Computed values

CHGNet 0.3.0 (machine-learned potential) gives HfZrC2 (space group P4/mmm, No. 123) (1 + 1 superlattice) a V/N of 13 Å³ per atom.
PBEsol gives CsAg2PS4 (space group C2, No. 5) a dn_avg/dP of 122.15 10⁻³ per GPa and a maximum Brillouin figure of merit n⁷p²/(ρv) of 2074.8 10⁻⁹ m² s/kg.
r2SCAN+rVV10 predicts that TlSc(SO4)2 (space group P-3m1, No. 164) has a volumetric mass density of 3.96 g/cm3, an energy relative to competing phases of 12 meV per atom and a cohesive energy of 4.99 eV per atom.
r2SCAN+rVV10 gives Si2(OH)3F5 (space group P1, No. 1) a volumetric mass density of 3.21 g/cm3 and a cohesive energy of 4.82 eV per atom.